Calculated properties

triclinic CuTe2Se2 (P-1), neutral H interstitial, 30-atom supercell, elemental reference states / GGA-PBEsol / formation energy: 0.27 eV
hexagonal BaAlGe (P-6m2) / r2SCAN meta-GGA / real permittivity ε′ at 633 nm: 11 / imaginary permittivity ε″ at 633 nm: 13
body-centered cubic zirconium / r2SCAN meta-GGA / reflection dip wavelength λ_dip: 500 nm / reflectance at the dip: 40 %
triclinic RbCu2P2S6 (P-1) / r²SCAN+rVV10 shifted to the HSE06 gap / n(0): 3.22 / ε_∞: 10.4 / refractive index at a wavelength of 589 nm: 2.03 / optical anisotropy Δn in the long-wavelength limit: 1.354 / birefringence value (Δn) at λ = 589 nm: 0.224 / direct absorption edge (α = 1 μm⁻¹): 0.61 eV
tetragonal AgZn2AlTe4 (I-42m), p-type carriers / HSE06 with spin–orbit coupling / thermoelectric power (TEP) at 900 K with doping of 1e+18 per cubic centimetre: 625 μV/K / thermoelectric power (TEP) at 900 K with doping of 1e+19 per cubic centimetre: 427 μV/K / thermoelectric power (TEP) at 900 K with doping of 1e+20 per cubic centimetre: 238 μV/K / thermoelectric power (TEP) at 900 K with doping of 1e+21 per cubic centimetre: 94 μV/K
triclinic arsenic dioxide (P-1), T = 300 K / r²SCAN+rVV10 / median speed of the phonons responsible for heat conduction along the hardest heat-flow direction: 1.3 km s⁻¹ / κ-weighted median phonon lifetime for transport along the least conductive direction: 21 ps
HfO2 (Pca21), Si on Hf's site next to interstitial H / r2SCAN meta-GGA / E(+1/-1) - E_VBM: 2.84 eV
CdZnSe2 (P-4m2), F on Se's site / HSE06 hybrid DFT / E(+1/-1) - E_VBM: 1.62 eV / E_CBM - E(+1/-1): 0.22 eV
PaN(111) (Fm-3m) grown on TaS2(0001) (P6_3/mmc) / r²SCAN+rVV10 / work of separation per unit area: 4.08 J m-2 / shortest film–substrate distance: 2.88 Å / Φ(PaN) − Φ(TaS2): -2.50 eV
orthorhombic PdNO2F6 (Cmmm), pressurized to 1.5 GPa / PBEsol+DMFT / largest screened d-shell local moment in the paramagnetic phase: 0.729 μ_B / largest instantaneous d-shell moment m_inst: 1.381 μ_B
sinoite (disilicon dinitride oxide), pair made of an Al dopant on a Si site and the O vacancy / PBE0 / complex binding energy ((Al_Si–V_O)[+1] from Al_Si[-1] + V_O[+2], energy released on pairing): 1.96 eV / complex binding energy ((Al_Si–V_O)[-1] from Al_Si[-1] + V_O[0], energy released on pairing): 0.38 eV
Zn2Al (I4/mmm) / r2SCAN meta-GGA / intensity reflection coefficient at 450 nm: 84 % / intensity reflection coefficient at 550 nm: 74 % / intensity reflection coefficient at 633 nm: 82 % / intensity reflection coefficient at 650 nm: 86 %